crystal; space group; system; method; remark; result
AgCuGeSe3; No. 9; Cu-site Ni (Ni_Cu); r2SCAN with HSE06 band edges; -; unpaired electron number in the q = 0 state 1
Cs3Al2Sb3; No. 11; Al-on-Sb antisite (Al_Sb), 2e site (0.32, 0.25, 0.46); r2SCAN+rVV10 with HSE06 band edges; -; "unpaired electron number in the q = +2 state 0.00; unpaired electron number in the q = +1 state 1; unpaired electron number in the q = 0 state 0.00; unpaired electron number in the q = -1 state 1"
Sr3Sc2O6; No. 139; O-site Cl (Cl_O), 4e site (0, 0, 0.3); r2SCAN with HSE06 band edges; further charges may be stable; "unpaired electron number in the q = +1 state 0.00; unpaired electron number in the q = 0 state 1"
TiSn2O4; P42/mbc; N on O's site, site 8h at 0.1 0.62 0; r2SCAN with HSE06 band edges; further charges may be stable; "unpaired electron number in the q = 0 state 1; unpaired electron number in the q = -1 state 0.00"
Ag6W3O8(TeO3)4; No. 15; Te vacancy defect (Vac_Te), Wyckoff site 8f, x = 0.23, y = 0.37, z = 0.65; r2SCAN with HSE06 band edges; -; "unpaired electron number in the q = +1 state 1; unpaired electron number in the q = 0 state 0.00; unpaired electron number in the q = -1 state 1; unpaired electron number in the q = -2 state 0.00; unpaired electron number in the q = -3 state 1; unpaired electron number in the q = -4 state 0.00"
ZnC6H2O4N2·2H2O; No. 2; N vacancy defect (Vac_N); r2SCAN+rVV10 with HSE06 band edges; further charges may be stable; "unpaired electron number in the q = 0 state 1; unpaired electron number in the q = -1 state 0.00"
strontium orthogermanate; No. 70; Ge-site Al (Al_Ge); r2SCAN with HSE06 band edges; -; "unpaired electron number in the q = +1 state 0.00; unpaired electron number in the q = 0 state 1; unpaired electron number in the q = -1 state 0.00"
YBi(PO4)2; No. 119; Y-site vanadium; r2SCAN with HSE06 band edges; further charges may be stable; "unpaired electron number in the q = +2 state 0.00; unpaired electron number in the q = +1 state 1; unpaired electron number in the q = 0 state 2; unpaired electron number in the q = -1 state 3; unpaired electron number in the q = -4 state 2"
gallium(III) sulfide; No. 44; S vacancy defect (Vac_S), at (0, 0, 0.24), Wyckoff 2a; r2SCAN with HSE06 band edges; -; "unpaired electron number in the q = +2 state 0.00; unpaired electron number in the q = 0 state 0.00; unpaired electron number in the q = -1 state 1; unpaired electron number in the q = -2 state 0.00"
BaMg2P2; No. 164; P-site C (C_P); r2SCAN+rVV10 with HSE06 band edges; -; "unpaired electron number in the q = +1 state 2; unpaired electron number in the q = 0 state 1; unpaired electron number in the q = -1 state 0.00"
alpha-lanthanum metaborate; -; O-site C (C_O), Wyckoff site 8f, x = 0.1, y = 0.31, z = 0.99; r2SCAN with HSE06 band edges; -; "unpaired electron number in the q = +4 state 0.00; unpaired electron number in the q = +2 state 0.00; unpaired electron number in the q = +1 state 1; unpaired electron number in the q = 0 state 0.00; unpaired electron number in the q = -1 state 1; unpaired electron number in the q = -2 state 0.00"
rock-salt magnesium oxide; -; Mg-site B (B_Mg); r2SCAN with HSE06 band edges; -; "unpaired electron number in the q = +1 state 0.00; unpaired electron number in the q = 0 state 1; unpaired electron number in the q = -1 state 0.00"
Cu2HgSiTe3Se; No. 8; Hg-site Eu (Eu_Hg); r2SCAN+rVV10 with HSE06 band edges; -; unpaired electron number in the q = 0 state 7
Cu2HgO4; No. 88; O vacancy defect (Vac_O); r2SCAN with HSE06 band edges; further charges may be stable; "unpaired electron number in the q = +2 state 0.00; unpaired electron number in the q = +1 state 1; unpaired electron number in the q = 0 state 0.00"
Na4CdU3N8; No. 166; Cd-on-Na antisite (Cd_Na), at (0, 0, 0), Wyckoff 3a; r2SCAN with HSE06 band edges; -; "unpaired electron number in the q = +1 state 0.00; unpaired electron number in the q = 0 state 1"
bixbyite indium oxide; -; Cr interstitial defect (Cr_i); r2SCAN with HSE06 band edges; further charges may be stable; "unpaired electron number in the q = +4 state 2; unpaired electron number in the q = +3 state 3"
BaSi(PO4)2; No. 12; interstitial Si (Si_i); r2SCAN with HSE06 band edges; -; "unpaired electron number in the q = +4 state 0.00; unpaired electron number in the q = +2 state 0.00; unpaired electron number in the q = 0 state 0.00; unpaired electron number in the q = -1 state 1; unpaired electron number in the q = -2 state 0.00"
Cu3VTe3S; R3m; Mo on V's site; r2SCAN with HSE06 band edges; further charges may be stable; "unpaired electron number in the q = +1 state 0.00; unpaired electron number in the q = 0 state 1"
Ag2GeO3; P212121; N on O's site, site 4a at 0.19 0.64 0.71; r2SCAN with HSE06 band edges; -; unpaired electron number in the q = +1 state 2
Sn(SO3)2; P21/c; N on O's site, site 4e at 0.37 0.65 0.58; r2SCAN with HSE06 band edges; -; "unpaired electron number in the q = +1 state 0.00; unpaired electron number in the q = 0 state 1; unpaired electron number in the q = -1 state 0.00"
Cs2Ba3Cu2Sb2S10; No. 12; S-site P (P_S), crystallographic position 8j, x/a = 0.06, y/b = 0.14, z/c = 0.74; r2SCAN+rVV10 with HSE06 band edges; -; "unpaired electron number in the q = +1 state 0.00; unpaired electron number in the q = 0 state 1; unpaired electron number in the q = -1 state 0.00; unpaired electron number in the q = -2 state 1; unpaired electron number in the q = -3 state 0.00"
tetragonal rutile tin dioxide; -; Sn-site Cr (Cr_Sn); r2SCAN with HSE06 band edges; -; "unpaired electron number in the q = +1 state 1; unpaired electron number in the q = 0 state 2; unpaired electron number in the q = -1 state 3"
Sr5Mo2N7; No. 2; N-site C (C_N), site multiplicity 2, Wyckoff letter i, coordinates 0.03, 0.55, 0.82; r2SCAN with HSE06 band edges; -; "unpaired electron number in the q = 0 state 1; unpaired electron number in the q = -1 state 0.00"
Li4P2S6; P-3m1; Se on S's site, site 6i at 0.23 0.77 0.24; r2SCAN with HSE06 band edges; further charges may be stable; "unpaired electron number in the q = +1 state 1; unpaired electron number in the q = 0 state 0.00"